At the DFT-HSE06 level, Ca2NbO7Sb (Ima2, orthorhombic) shows a theoretical energy band gap of 2.79 eV.
At the r2SCAN shifted to the HSE06 gap level, Rb2SrP4O12 (I-4) shows a RI (long-wavelength limit) of 1.55, an ε_inf of 2.39, an index of refraction at 589 nm of 1.56, a zero-frequency electronic birefringence Δn(0) of 0.012, a birefringence Δn at 589 nm of 0.012 and a Vd of 83.
At the DFT-r2SCAN level, Ag2SnF7 (C2/c) shows a number of 2p electrons per fluorine atom in filled states of 5.6 and a centre of gravity of the occupied F 2p states with respect to the top of the valence band of -3.62 eV.
At the r2SCAN+rVV10 level, Pd3Te4 (R-3m, rhombohedral) shows a volume-specific absorption cross-section σ_abs/V of a small sphere in H₂O (400–700 nm) of 19 μm²/μm³ and a volume-specific absorption cross-section σ_abs/V of a small sphere in H₂O (700–1350 nm) of 2.8 μm²/μm³.
At the r2SCAN+rVV10 level, SSe3Ti2 (P-3m1, trigonal) shows a formation energy per atom of -1.35 eV atom⁻¹.
At the DFT-r2SCAN level, CrPd12Sn3 (P4/mmm, tetragonal) shows a partial DOS of Cr 3d states at EF per eV and Cr atom of 2.00, a partial DOS of Pd 4d states at EF per eV and Pd atom of 0.44, a partial DOS of Sn 5s states at EF per eV and Sn atom of 0.054 and a partial DOS of Sn 5p states at EF per eV and Sn atom of 0.22.
At the DFT-r2SCAN level, AuMg2 (P4/mmm, tetragonal) shows a formation energy per atom of -0.42 eV atom⁻¹.
At the DFT-HSE06 level, a Si monovacancy (VSi) in CdMgP4Si2 (I-4, tetragonal) (Wyckoff position 2d (0, 0.5, 0.75)) (remark: further charges may be stable) shows an E(2+/1+) - E_VBM of 0.91 eV, an E_CBM - E(2+/1+) of 1.21 eV, an E(1+/0) - E_VBM of 0.91 eV, an E_CBM - E(1+/0) of 1.20 eV, an E(0/1-) - E_VBM of 2.10 eV and an E_CBM - E(0/1-) of 0.01 eV.
According to r2SCAN+rVV10, Ta5B6(010)/InGaSb2(001) [zincblende (100)] has a shortest nearest-neighbor distance across the interface of 2.29 Å.
According to r2SCAN+U+rVV10, Cl5CoRb3 (I4/mcm, tetragonal) has a shortest Co–Cl distance of 2.26 Å and a shortest Rb–Cl distance of 3.21 Å.
According to DFT-r2SCAN, MgPd2In (P4/mmm) has a ρλ along the worst axis of 9.48 ×10⁻¹⁶ Ω m².
According to DFT-r2SCAN, CNScTa (P4/mmm, tetragonal) has a mean atomic volume of 11.1 Å³/atom.
According to DFT-r2SCAN, O2RbTl (R-3m, rhombohedral) has a frequency of the most intense IR-active phonon of 246 cm⁻¹, an integrated intensity of the strongest infrared absorption band of 1707 km/mol, a sum of infrared (IR) band intensities of 2150 km/mol and a largest ωLO among the polar modes of 430 cm⁻¹.
According to DFT-HSE06, NiTe5 (Cmmm, orthorhombic) has a maximum absolute local magnetic moment on Ni (atomic-sphere integration) of 0.43 Bohr magnetons.
At the r2SCAN+rVV10 level, BPS4 (I222) (remark: without LO-TO splitting) shows a highest optical phonon frequency at Γ of 732 cm⁻¹.
According to DFT-r2SCAN, double perovskite La2LiO6Sb has a phonon free energy at 50 K of 60 meV per atom, a phonon free energy at 100 K of 58 meV per atom, a phonon free energy at 200 K of 47 meV per atom, a phonon free energy at 298 K of 29 meV per atom, a phonon free energy at 600 K of -65 meV per atom and a phonon free energy at 1000 K of -245 meV per atom.
According to revTPSS, Ti2Ni-type Mg2Pd has a net spin moment of 0.00 μB per atom.
At the r2SCAN+rVV10 level, Nd2Rb3TbTe6 (C2/m, monoclinic) shows a formation energy per atom of -1.67 eV atom⁻¹.
At the HSE06 + SOC level, p-type carriers in Bi2GeSe4 (R3m, rhombohedral) shows a thermopower S with 1e+18 carriers/cm³ at 900 K of 3 μV/K, a thermopower S with 1e+19 carriers/cm³ at 900 K of 12 μV/K, a thermopower S with 1e+20 carriers/cm³ at 900 K of 83 μV/K and a thermopower S with 1e+21 carriers/cm³ at 900 K of 66 μV/K.
According to r2SCAN+SOC, GaI4K2Na (P2/m, monoclinic) has a formation energy per atom of -1.39 eV atom⁻¹.
According to r2SCAN with HSE06 band edges, a Mo self-interstitial (Mo(i)) in beta-MgMoO4 has a number of unpaired electrons in the -1 charge state of 1.
According to DFT-r2SCAN, AgSnTi2 (P4/mmm, tetragonal) has a ⟨V_Bader⟩(Ti) of 12.9 Å3, a ⟨V_Bader⟩(Ag) of 22.1 Å3 and a ⟨V_Bader⟩(Sn) of 24.9 Å3.
According to DFT-PBEsol, Ag2BaMnS4 (I222, orthorhombic) (applied [001]–[100] shear of +2.25%) has a mean nearest-neighbour distance of 2.378 Å, a smallest first-neighbour distance of sulfur of 2.191 Å and a distance from sulfur to the furthest atom in its first coordination sphere of 2.702 Å.
According to r2SCAN+U, Fe2MgO9P2 (Pnma, orthorhombic) has a mean atomic volume of 11.4 Å³/atom.
At the DFT-r2SCAN level, Be3N4W (P6_3mc, hexagonal) shows a bulk modulus B of 196 GPa.
At the DFT-PBEsol level, NiO3Pb (Pm-3m, cubic) shows a bulk modulus B of 183 GPa.
According to DFT-HSE06, C8H7KO2Se (P2_1/c, monoclinic) has a theoretical energy band gap of 3.88 eV.
According to rev-vdW-DF2, Sc2N (R-3m) has a ρ of 3.66 g/cm3, an energy relative to the most stable decomposition products of 33 meV per atom and a DOS(EF) of 0.73 per eV per atom.
At the DFT-r2SCAN level, the (010) surface of SrSn5Te6 (C2/m) (13.5 Å film) shows a surface EA of 4.22 eV.
At the r2SCAN+rVV10 level, InSbTe2 (R3m, rhombohedral) shows an In-projected mean phonon frequency of 58 cm⁻¹, a Sb-projected mean phonon frequency of 84 cm⁻¹ and a Te-projected mean phonon frequency of 80 cm⁻¹.
According to DFT-r2SCAN, Cu5RhZn2 (Pbam, orthorhombic) has an Im ε_inter at ħω = 3 eV of 9.2 and an Im ε_inter at ħω = 5 eV of 7.0.
At the PBEsol+SOC level, the (001) surface of Ca3FeN3 (Cmcm) (5.0 Å film) shows a work function of 2.74 eV.